{"compound": "ScBi2SbTe6", "space_group": "Pm", "method": "DFT (LDA)", "remark": "doubtful", "me* [m_e]": 0.27}
{"compound": "MgBi2O6", "space_group": "P-31m", "method": "DFT-PBEsol", "Hill shear modulus [GPa]": 46.98, "Young's modulus (Voigt–Reuss–Hill average) [GPa]": 122.5, "C11 [GPa]": 213.1, "C12 [GPa]": 113.4, "C13 [GPa]": 62.25, "C33 [GPa]": 110.7}
{"compound": "Au2InGa2", "space_group": "P63/mmc", "method": "DFT (r2SCAN)", "rms Fermi velocity [×10⁶ m/s]": 1.03, "logarithmic average phonon frequency ω_log [meV]": 8.9, "ħω̄_2 [meV]": 12, "λ⟨(ħω)²⟩ [meV²]": 70, "phonon energy at which the cumulative electron-phonon coupling λ(ω) reaches half its total [meV]": 8.0, "maximum phonon energy [meV]": 23}
{"compound": "alpha-titanium", "space_group": "P63/mmc", "method": "DFT (r2SCAN)", "a-axis length [Å]": 2.936, "c-axis lattice parameter [Å]": 4.635, "density ρ [g/cc]": 4.594, "mean nearest-neighbour distance [Å]": 2.871, "average distance between Ti and its 12 nearest neighbours [Å]": 2.904, "measured": "a = 2.95, c = 4.67 Å (hcp), density = 4.54 g/cm³ (α (hcp), 293 K)"}
{"compound": "Sc0.9In0.1TaO4", "space_group": "P2/c", "system": "random solid solution", "method": "hybrid DFT (HSE06)", "bandgap calculated with spin–orbit coupling (SOC) [eV]": 5.77, "calculated band-gap bowing [eV]": 0.52}
{"compound": "V4ZnGeC2", "space_group": "P-6m2", "method": "DFT (r2SCAN)", "unscreened Drude plasma energy [eV]": 2.86, "smallest eigenvalue of the unscreened plasma frequency tensor [eV]": 1.90, "energy of the lowest plasmon mode [eV]": 18.63, "negative of the ratio of the real to the imaginary part of the permittivity at 633 nm": 0.04, "fraction of incident sunlight absorbed by an opaque specimen [%]": 44, "luminous transmittance of a 10 nm thick film [%]": 25}
{"compound": "CsBa2Cr2F11", "space_group": "I4/mmm", "method": "r²SCAN+U", "EFG Vzz (Cs) [×10²¹ V/m²]": -5.23, "asymmetry parameter of the electric field gradient at Cs": 0.00, "magnitude of the Cs quadrupole coupling constant [MHz]": 0.434, "highest ν_NQR(Cs) [MHz]": 0.093, "EFG Vzz (Ba) [×10²¹ V/m²]": -1.41, "asymmetry parameter of the electric field gradient at Ba": 0.00}
{"compound": "Sr3LaTaAl3O12", "space_group": "Amm2", "system": "neutral missing Sr atom (site 1 of 2), cell size N_atoms = 40", "method": "WC", "electronic density of states near the Fermi level (within about 0.4 eV) [states/eV per atom]": 0.561}